* Fm-3m Yb(111) on R-3m Bi2Te2Se(0001): r²SCAN+rVV10 minimum interfacial distance 3.02 Å, interface dipole potential -1.16 eV
* β-Mo2N (001) on a cubic PbSe (100) substrate: r²SCAN+rVV10 minimum interfacial distance 2.68 Å